Computed values

DFT-PBEsol gives Al4GaPdSc (space group P4/mmm, No. 123) a volume of the unit cell (7 atoms) of 117.9 Å³.